We ran DFT-PBE on Co5Sc2O12 (P-1, No. 2) and found that its largest atomic moment is 0.46 μB, its magnetisation is 0.00 T, its size of the spin polarisation at Fermi level is 0.0 % and its lead of parallel spins over the best other order is -1 meV per magnetic atom.